Calculated properties

Calculations on SnAg5 in R32 with DFT (r2SCAN) yield a cell volume V (hexagonal axes, 18 atoms) of 328.2 Å³.
Calculations on Sr4Ca4CuCo7O24 in Cm with r2SCAN+U yield a cell volume V of 872.8 Å³ and a number of atoms in the cell of 80.
Calculations on MoSiO5 in P4/n with r2SCAN+U+rVV10 yield a cell volume V (Z = 2) of 164.6 Å³.
With MS-B86bl, we obtain for Pt2Hf3 in P-3m1 a cell volume V of 103.1 Å³ and a number of formula units Z of 1.